Calculated properties

Q: What does HSE06 hybrid DFT give for ZnSb2O4 (C2/m)?
A: The HSE06 conduction-band complexity factor is 2.2, the HSE06 electron effective mass along the lightest direction is 0.35 m0, the maximum eigenvalue of the electron effective mass tensor at the HSE06 level is 1.04 m0, the minimum vertical separation between the two lowest conduction bands near the CBM (HSE06) is 0.37 eV, the assured HSE06 conduction-band complexity factor is 2.2 and the assured m*<sub>DOS</sub>,e (HSE06) is 0.96 m0.

Task: estimate the HSE06 hybrid DFT result for ZnBaPF (P4/nmm).
Answer: HSE06 conduction-band complexity factor 1.8, HSE06 electron effective mass along the lightest direction 0.18 m0, maximum eigenvalue of the electron effective mass tensor at the HSE06 level 2.02 m0, minimum vertical separation between the two lowest conduction bands near the CBM (HSE06) 0.96 eV, assured HSE06 conduction-band complexity factor 1.8 and assured m*<sub>DOS</sub>,e (HSE06) 0.39 m0

Q: What does HSE06 hybrid DFT give for the strontium niobium oxide SrNb<sub>6</sub>O<sub>16</sub> (Amm2)?
A: The HSE06 conduction-band complexity factor is 1.7, the HSE06 electron effective mass along the lightest direction is 0.33 m0, the maximum eigenvalue of the electron effective mass tensor at the HSE06 level is 2.88 m0, the minimum vertical separation between the two lowest conduction bands near the CBM (HSE06) is 0.08 eV, the assured HSE06 conduction-band complexity factor is 1.5 and the assured m*<sub>DOS</sub>,e (HSE06) is 0.98 m0.

Task: estimate the HSE06 hybrid DFT result for In<sub>3</sub>Li<sub>2</sub>NaSe<sub>3</sub>S<sub>3</sub> (I2<sub>1</sub>2<sub>1</sub>2<sub>1</sub>).
Answer: HSE06 conduction-band complexity factor 0.9, HSE06 electron effective mass along the lightest direction 0.28 m0, maximum eigenvalue of the electron effective mass tensor at the HSE06 level 0.30 m0, minimum vertical separation between the two lowest conduction bands near the CBM (HSE06) 0.71 eV, assured HSE06 conduction-band complexity factor 0.9 and assured m*<sub>DOS</sub>,e (HSE06) 0.28 m0